HSE06 + SOC gives hole carriers in Li5NbO5 in C2/c a Seebeck coefficient at 600 K and a carrier concentration of 1e+18 cm⁻³ of 827 μV/K, a Seebeck coefficient at 600 K and a carrier concentration of 1e+19 cm⁻³ of 628 μV/K, a Seebeck coefficient at 600 K and a carrier concentration of 1e+20 cm⁻³ of 430 μV/K and a Seebeck coefficient at 600 K and a carrier concentration of 1e+21 cm⁻³ of 233 μV/K.
HSE06 + SOC gives electrons in anti-CdCl2-type Cs2O in R-3m a Seebeck coefficient at 600 K and a carrier concentration of 1e+18 cm⁻³ of -460 μV/K, a Seebeck coefficient at 600 K and a carrier concentration of 1e+19 cm⁻³ of -266 μV/K and a Seebeck coefficient at 600 K and a carrier concentration of 1e+20 cm⁻³ of -102 μV/K.